Simulation summary

DFT-PBEsol gives CoAgCu4 (P4mm) (remark: without LO-TO splitting) a highest-frequency Γ mode without LO–TO splitting of 261 cm⁻¹.

DFT-r2SCAN predicts that YCu2P2 (P-3m1) has a V_zz at the Y nucleus of -0.24 ×10²¹ V/m², an Y quadrupolar asymmetry parameter η_Q of 0.00, a V_zz at the Cu nucleus of 1.33 ×10²¹ V/m², a Cu quadrupolar asymmetry parameter η_Q of 0.00, an abs(C_Q) for Cu of 7.07 MHz and a maximum copper nuclear quadrupole resonance (NQR) frequency of 3.53 MHz.

DFT-r2SCAN gives La2BeO4 (P2_1/c) an electronic contribution to the dielectric constant of 4.50, a frequency of the lowest Γ-point optical mode of 67 cm⁻¹, a wavenumber of the highest vibrational mode at the Brillouin zone center with TO–LO splitting of 863 cm⁻¹ and an average frequency of the IR-active modes of 145 cm⁻¹.

r2SCAN+rVV10 predicts that Ba2Ag3ZnSb4 (P-4m2) has a volume-normalized absorption cross section of a small nanosphere in water (400–700 nm) of 13 μm²/μm³ and a volume-normalized absorption cross section of a small nanosphere in water (700–1350 nm) of 8.8 μm²/μm³.

DFT-r2SCAN predicts that Mn substituting for Ti in Sr2Ti2As2OF2 (I4/mmm) (25% Mn) has a density of states within about 0.4 eV of the Fermi energy of 0.255 states/eV per atom, a spin polarisation near the Fermi level of -12.97 %, a total spin magnetic moment of the cell of 4.412 μ_B and a largest local magnetic moment (spin contribution) of 3.848 μ_B.

DFT-r2SCAN predicts that Sc2Mn4Si3C3 (C2/c) has a V_zz at the Sc nucleus of -1.03 ×10²¹ V/m², a Sc quadrupolar asymmetry parameter η_Q of 0.17, an abs(C_Q) for Sc of 5.46 MHz and a maximum scandium nuclear quadrupole resonance (NQR) frequency of 1.17 MHz.

r2SCAN shifted to the HSE06 gap gives Ag3Zn2F8 (C2/m) a computed E_onset − E_g of 0.05 eV, a photon energy hν at the 10 per micron onset of direct absorption of 0.79 eV, a direct absorption coefficient at 589 nm of 1.7 per μm and a limiting efficiency of a 0.5-micrometre-thick solar cell based on the direct absorption spectrum of 15.1 %.

r2SCAN+U predicts that Fe4O5 (Cmcm) has a frequency of the lowest Γ-point optical mode of 47 cm⁻¹.

rSCAN gives Ga3Al2P4Bi (R3m) a density of states within about 0.2 eV of the Fermi energy of 0.092 states/eV per atom.

r2SCAN+rVV10 gives MgPdBi2 (Cmcm) a density of 9.44 g/cm3, a signed distance to the hull of all other phases (positive above) of 181 meV atom⁻¹, a cohesive energy (E_coh) of 3.02 eV atom⁻¹ and a DOS at the Fermi level of 0.36 per eV per atom.

DFT-PBEsol predicts that LaScPd2Ga2 (P-3m1) has a density of states within about 0.4 eV of the Fermi energy of 0.684 states/eV per atom.

optB88-vdW predicts that hR24-WB3 (R-3m) has a heat of formation of -0.28 eV atom⁻¹.

DFT-r2SCAN gives KTaV2O8 (Pnma) a d_NN(V–O) of 1.60 Å, a d_NN(Ta–O) of 1.96 Å and a d_NN(K–O) of 2.66 Å.

DFT-r2SCAN predicts that ScTi4N5 (Immm) has an average volume per atom of 9.8 Å3/atom.

HSE06+SOC gives conduction-band electrons in LiBeBO3 (P-1) a (PF/τ)_max (300 K) of 3.5 ×10¹⁰ W/(m K² s), a (PF/τ)_max (600 K) of 12 ×10¹⁰ W/(m K² s) and a (PF/τ)_max (900 K) of 23 ×10¹⁰ W/(m K² s).

r2SCAN+U and HSE06 gives AlVMoO6 (P4_2nm) an effective e_33 along the optimum direction of 0.79 C/m2, a maximum d_33 over all directions of 2.0 pC/N, a largest shear piezoelectric modulus d of 1.5 pC/N, a magnitude of d_h of 1.8 pC/N, a maximum longitudinal piezoelectric voltage coefficient of 5.3 mV m/N and a maximum k_t² of 0.4 %.

r2SCAN+rVV10 predicts that C6H7NO3S (Pca21) has an energy above the hull (EAH) of 183 meV atom⁻¹, a cohesive energy (E_coh) of 4.79 eV atom⁻¹ and a density of 1.56 g/cm3.

DFT-r2SCAN predicts that RhAsS (P2_13) (T = 300 K) has a cutoff frequency for 50% of the phonon heat transport of 88 cm⁻¹ and a cutoff frequency for 90% of the phonon heat transport of 147 cm⁻¹.

DFT (LDA) predicts that MnPt3Ni4 (P4/mmm) (biaxially strained by +0.5% in the (001) plane) (remark: not the ground state) has a computed VBM–CBM gap of 0.00 eV.

r2SCAN+rVV10 gives Ti3AlN(100) (Pm-3m)/NdMg2(100) (Fd-3m) a work of separation per unit area of 1.97 J/m², a minimum distance across the interface d_min of 2.77 Å and a contact potential difference V_CPD of 1.10 eV.

HSE06+SOC predicts that ZnWN2 (P6_3mc) has an intrinsic σ/τ along the a axis at 300 K of 0.0016 ×10¹⁸ per Ω m s, an intrinsic σ/τ along the a axis at 600 K of 0.14 ×10¹⁸ per Ω m s, an intrinsic σ/τ along the a axis at 900 K of 0.83 ×10¹⁸ per Ω m s, a ratio of c-axis electrical conductivity to relaxation time at 300 K without doping of 0.0030 ×10¹⁸ per Ω m s, a ratio of c-axis electrical conductivity to relaxation time at 600 K without doping of 0.25 ×10¹⁸ per Ω m s and a ratio of c-axis electrical conductivity to relaxation time at 900 K without doping of 1.4 ×10¹⁸ per Ω m s.

DFT-r2SCAN gives KTlSe3 (Cmc2_1) a heat of formation of -0.63 eV atom⁻¹.

DFT-r2SCAN predicts that Nb5Pt4Cu (P4/mmm) has a DOS at E_F of 0.60 per eV per atom.

r2SCAN+rVV10 with HSE06 band edges predicts that gallium on the germanium site in Ge8Se7S (P-1) (crystallographic site 2i, (x, y, z) = (0.35, 0.46, 0.12)) has a number of singly occupied orbitals in the +1 charge state of 0.00, a number of singly occupied orbitals in the 0 charge state of 1 and a number of singly occupied orbitals in the -1 charge state of 0.00.